CuCr2O4 (space group I41/amd) was studied in Boltzmann equation in r2SCAN+U (remark: without scattering by spins), where its average lattice thermal conductivity at 300 K for a grain size of 50 nm (r2SCAN+U) equals 4.0 W/m·K.